sapphire (aluminum oxide), complex of a germanium substitutional on aluminum and a nitrogen substitutional on oxygen (Ge_Al–N_O) by HSE06 hybrid DFT (remark: Ge_Al–N_O(+4) may not be converged; shallow levels aren't counted) => highest stable charge state 4 e
germanium (001)/VAu2 interface by r2SCAN meta-GGA => interfacial energy γ 0.71 J m-2
Pb3GeSe4 in R-3m by GFN1-xTB (tight binding) => wavenumber of the lowest-lying optical phonon at the Brillouin zone centre (negative if imaginary) -193.5 1/cm
monoclinic OsRb3Cs2O6 in No. 12 by r2SCAN meta-GGA => number of electrons in occupied 2p states per O atom 5.0, DOS-weighted average of E − E_VBM over occupied O 2p states -3.27 eV
orthorhombic SnYGe in No. 63 by r2SCAN meta-GGA => ħω_p 5.20 eV, root mean square (RMS) electron velocity on the Fermi surface 7.87 ×10⁵ m/s, ρ_0λ product 15.6 ×10⁻¹⁶ Ω m², smallest intraband plasma frequency 3.20 eV, largest principal value of ω_p 6.52 eV, ρλ along the most favorable axis 10.5 ×10⁻¹⁶ Ω m²
tetragonal SnMnSr in No. 129, Sn-119 Mossbauer data by r2SCAN meta-GGA => δ(Sn) relative to CaSnO3 or SnO2 1.74 mm/s, tin quadrupole splitting Δ -0.25 mm/s, electric field gradient V_zz at Sn 3.01 ×10²¹ V/m², η_Q(Sn) 0.00
rhombohedral cobalt orthogermanate in No. 166, at 600 K by r2SCAN+U => cutoff frequency for 50% of the phonon heat transport 81 1/cm, cutoff frequency for 90% of the phonon heat transport 193 1/cm
WMoSSe3 in P2/m, sheet, 1 layer by MS1 (remark: doubtful: it includes the strain energy of another functional's geometry) => ΔE_f -0.62 eV atom⁻¹
cubic Al7Hf in No. 225 by r2SCAN meta-GGA => mean Hf Bader volume 16.7 Å^3, mean Al Bader volume 16.6 Å^3
trigonal SbS in No. 164 by r2SCAN + spin-orbit coupling (remark: The undoped crystal's own electrons and holes change the coefficient by 10 μV/K or more up to 10²⁰ per cm³ at 300 K, up to 10²⁰ at 600 K and up to 10²⁰ at 900 K, and the second set's often at heavier doping and lower temperature too. Those values, of which some even have their sign reversed, hang on the gap, and on giving electrons and holes the same relaxation time. r2SCAN usually makes a gap too narrow. HSE06 gives these bands a gap of 0.05 eV) => intrinsic carrier density at 300 K 2.5e+19 cm⁻³, intrinsic carrier density at 600 K 5.8e+19 cm⁻³, intrinsic carrier density at 900 K 9.8e+19 cm⁻³
orthorhombic Ga3InN4 in No. 26 by r2SCANh => cell volume per atom 12.2 Å^3/atom
tetragonal ZnNbTi2 in No. 139 by PBEsol+DMFT at 600 K with a fixed double counting, paramagnetic => paramagnetic DMFT band gap 0.0 eV, DMFT mass renormalization 1.19, Sommerfeld coefficient γ per formula unit from DMFT 13.5 mJ/(mol K²), max. local √⟨m_z²⟩ (DMFT) 1.76 Bohr magnetons, maximum single-axis long-lived local moment of the paramagnetic phase from DMFT 0.20 Bohr magnetons
orthorhombic SnAgLaSe3 in No. 63 by r2SCAN+rVV10 => average electron effective mass 0.52 m_0
triclinic Hf3Lu4O12 in No. 2, (112) slab by r2SCAN meta-GGA => surface ionization potential (IP) 6.30 eV
monoclinic TcCu2CsBr8 in No. 12 by r2SCAN+U+rVV10 => mean Bader charge on cesium atoms 0.87 e, mean Bader charge on copper atoms 0.58 e, mean Bader charge on technetium atoms 1.39 e, mean Bader charge on bromine atoms -0.43 e
orthorhombic Sn2NiLa in No. 63 by r2SCAN meta-GGA => mean linear expansion coefficient α at 100 K 9.1 10⁻⁶/K, mean linear expansion coefficient α at 200 K 11.4 10⁻⁶/K, mean linear expansion coefficient α at 300 K 11.9 10⁻⁶/K, mean linear expansion coefficient α at 400 K 12.2 10⁻⁶/K, mean linear expansion coefficient α at 500 K 12.3 10⁻⁶/K, mean linear expansion coefficient α at 700 K 12.4 10⁻⁶/K
Y6MoO12 in R-3, P substituting for O (next to 4 Y), 1 in 36 by r2SCAN meta-GGA (remark: doubtful: a label or description may not fit the structure that was computed) => average distance from the dopant site to its 4 nearest neighbors 2.377 Å
tetragonal CrZrP in No. 139 by r2SCAN meta-GGA => imaginary part of the interband dielectric function at 0.5 eV 44, imaginary part of the interband dielectric function at 0.75 eV 29, imaginary part of the interband dielectric function at 1 eV 24, imaginary part of the interband dielectric function at 1.25 eV 24, imaginary part of the interband dielectric function at 1.5 eV 23, imaginary part of the interband dielectric function at 2 eV 25
orthorhombic ZnAg2F4 in No. 55 by r2SCAN meta-GGA => first-order pressure coefficient of the electronic gap -4.0 meV/GPa, computed bandgap volume deformation potential α_V 0.24 eV, computed change in the smallest direct energy gap per unit volumetric strain -0.48 eV, K 58.8 GPa
orthorhombic HgCd2Mg2Te5 in No. 44 by DFT (PBEsol) => isotropic aggregate V_S 1.539 km/s, elastic Debye temperature θ_D 159.2 K
tetragonal Co2TaTi3 in No. 123 by r2SCAN meta-GGA => net spin moment 0.27 μ_B/atom
orthorhombic IrRuV2 in No. 38 by r2SCAN meta-GGA => number of electrons in occupied 3d states per V atom 3.8, centroid of the occupied V 3d PDOS (E_F = 0) -2.33 eV, number of electrons in occupied 4d states per Ru atom 7.3, centroid of the occupied Ru 4d PDOS (E_F = 0) -2.93 eV, number of electrons in occupied 5d states per Ir atom 7.9, centroid of the occupied Ir 5d PDOS (E_F = 0) -3.73 eV
amorphous 98SnO2·2Sb2O5 by r2SCAN+rVV10 (remark: a learned potential made the glass; this method failed its lab check; its conductivities tend to be low) => 100 K thermal conductivity by the Allen-Feldman (AF) method 0.439 W/m-K, 150 K thermal conductivity by the Allen-Feldman (AF) method 0.590 W/m-K, 200 K thermal conductivity by the Allen-Feldman (AF) method 0.696 W/m-K, 250 K thermal conductivity by the Allen-Feldman (AF) method 0.771 W/m-K, 400 K thermal conductivity by the Allen-Feldman (AF) method 0.889 W/m-K, 500 K thermal conductivity by the Allen-Feldman (AF) method 0.925 W/m-K
orthorhombic CrOF in No. 59 by HSE06 hybrid DFT => computed band gap 4.08 eV
trigonal Pd2SbTe3 in No. 147, neutral tellurium on the palladium site (Te_Pd) (next to 2 Sb and 4 Te), 36-atom cell by r2SCAN meta-GGA => near-Fermi-level density of states (DOS, window half-width ≈ 0.4 eV) 0.464 states/eV per atom
hexagonal SnRhSm in No. 189 by r2SCAN meta-GGA => electric field gradient V_zz at Sn -5.44 ×10²¹ V/m², η_Q(Sn) 0.47
cubic AlCuPtNi in No. 216 by r2SCAN meta-GGA => mean Bader charge on nickel atoms -0.34 e, mean Bader charge on platinum atoms -1.91 e, mean Bader charge on copper atoms 0.19 e, mean Bader charge on aluminum atoms 2.07 e
cubic In4AsP3 in No. 215, selenium substitutional on phosphorus (Se_P) by DD-RSH-CAM (remark: further charges may be stable) => ε(+/0) − E_v 1.18 eV, E_c − ε(+/0) 0.00 eV
Bi2SnO5 in Pnma by r2SCAN + spin-orbit coupling => r2SCAN band gap with spin-orbit coupling 1.60 eV
trigonal Ga2NiRu3 in No. 164 by PET-OMat-S (machine-learned potential) => wavenumber of the lowest-lying optical phonon at the Brillouin zone centre (negative if imaginary) 115.0 1/cm
monoclinic Mo5Bi14O36 in No. 5, hydrogen interstitial (H_i) by r2SCAN with HSE06 band edges (remark: further charges may be stable) => number of unpaired electrons in the +1 charge state 0.00, number of unpaired electrons in the 0 charge state 1, number of unpaired electrons in the -1 charge state 0.00
tetragonal PdRhLaGe2 in No. 129 by r2SCAN with the coupling to phonons => γ (r2SCAN) 12.33 mJ/(mol K²)